Calculated properties

crystal & symmetry & method & remark & result \\
\hline
rhombohedral BiFeO$_3$ & R3c & PBE & - & unit-cell volume (hexagonal axes, Z = 6) 383.2 Å³; volume per atom 12.77 Å³ \\
CaMgAlSiP & P3m1 & r2SCAN & - & volume of the conventional unit cell 106.4 Å³; number of atoms in the cell 5; volume per atom 21.28 Å³ \\
SrGdCuO$_4$ & I4mm & PBEsol & - & cell volume V 172.2 Å³; number of atoms in the cell 14; volume per atom 12.30 Å³ \\
CoAlGe & Pnma & r2SCAN & - & unit cell volume (Z = 4) 170.5 Å³; volume per atom 14.21 Å³ \\
MoCu$_4$Ni$_3$ & Pmm2 & vdW-DF2 & - & volume of the unit cell 105.7 Å³; number of formula units Z 1 \\
MgZnO$_2$ & Pmmn & r2SCAN & - & unit cell volume (8 atoms) 76.10 Å³ \\
Ta$_2$Mo$_4$C$_5$ & P1 & r²SCAN+rVV10 & - & unit-cell volume (11 atoms) 126.4 Å³ \\
As$_4$OSe$_4$Te & Cm & PBE+D3(BJ) & - & unit cell volume 455.2 Å³; number of formula units Z 2 \\
Zn$_4$TeS$_3$ & P-43m & HSE06+D3 & - & cell volume V 169.2 Å³; number of atoms in the cell 8 \\
B1 ScSb & - & r2SCAN & - & cell volume V (8 atoms) 204.3 Å³ \\
SrO$_2$ & Cmcm & SevenNet-l3i5 (machine-learned potential) & - & volume of the conventional unit cell 211.6 Å³; number of atoms in the cell 12 \\
MoSeS & P-6m2 & PBE+D3(BJ) & - & unit-cell volume 221.7 Å³; number of atoms in the cell 12; volume per atom 18.47 Å³ \\
CrCoPd$_2$ & P4/mmm & PBEsol & doubtful & volume of the conventional unit cell (4 atoms) 52.34 Å³; volume per atom 13.09 Å³ \\
Hf2Zr4C3N3 & C2/m & PBE & - & unit cell volume (Z = 2) 298.9 Å³ \\
La36W5SeO72 & P-1 & r2SCAN & - & cell volume (114 atoms) 1822 Å³ \\
Ba$_2$Bi & I4/mmm & PBE & - & unit cell volume 554.6 Å³; number of formula units Z 4; volume per atom 46.21 Å³ \\
NbRuNiAl & I-4m2 & HSE03+SOC & - & cell volume (8 atoms) 111.1 Å³ \\
KAuSb & Cmcm & PBEsol & - & conventional cell volume (24 atoms) 750.7 Å³ \\
GeTaO4 & Fmm2 & r2SCAN & - & unit cell volume 1199 Å³; number of atoms in the cell 96; volume per atom 12.49 Å³ \\
ZrSi2N4 & Pm & PET-MAD-S 1.6 (machine-learned potential) & - & volume of the conventional unit cell (14 atoms) 170.3 Å³ \\
CuGaS$_2$ & P6$_3$/mmc & LDA & - & cell volume V 148.6 Å³; number of formula units Z 2; volume per atom 18.58 Å³ \\
Y$_3$Zn$_4$Si$_4$ & Immm & r2SCAN & - & volume of the unit cell (Z = 2) 396.2 Å³ \\
Li$_3$Ta$_8$Ir$_8$Al$_3$Sn$_5$ & Pmm2 & PBEsol & - & volume of the conventional unit cell 463.9 Å³; number of atoms in the cell 27 \\
Rb$_4$Br$_3$Cl & Pm-3m & PBEsol & - & unit cell volume (8 atoms) 311.6 Å³; volume per atom 38.96 Å³ \\